Simulation summary

| Formula | Space group | Functional | Remark | Energy of mixing from BN and GaN in the P-6m2 structure [meV/atom] |
|---|---|---|---|---|
| GaBN2 | Amm2 | vdW-DF3-opt2 | doubtful: the cell and its end members may not have kept one structure | 181.9 |